First-principles data

When Fe12 O30 P1 V5 (C2, monoclinic) is calculated with r2SCAN+U, the cell volume V (Z = 2) is 1162 Å³. When BaPd2Sb2 (P4/mmm) is calculated with vdW-DF-C09, the cell volume V (Z = 1) is 125.0 Å³. We ran DFT-PBE on Al1 Ga2 N3 (R3, rhombohedral) and found that its cell volume V (hexagonal axes) is 409.8 Å³, its number of atoms in the cell is 36 and its volume per atom is 11.38 Å³. When Al2 As1 B2 N3 (Pmm2, orthorhombic) is calculated with r2SCAN+rVV10, the cell volume V (8 atoms) is 111.0 Å³ and the volume per atom is 13.88 Å³. When Al3 Co1 Cu8 Ti4 (P4/mmm, tetragonal) is calculated with EAM (force field) (remark: doubtful: it relaxed to a cell whose proportions differ from the given one's by over 8%), the cell volume V (Z = 1) is 228.0 Å³. When barium zinc oxysulfide (BaZnOS) (P3m1, trigonal) is calculated with DFT-PBEsol, the cell volume V is 83.23 Å³, the number of formula units Z is 1 and the volume per atom is 20.81 Å³. When Ag1 La3 N3 (P4/mmm, tetragonal) is calculated with DFT-PBEsol, the cell volume V is 126.2 Å³ and the number of formula units Z is 1. We ran PET-OMat-S (machine-learned potential) on kesterite copper zinc tin sulfide and found that its cell volume V (16 atoms) is 325.5 Å³ and its volume per atom is 20.34 Å³.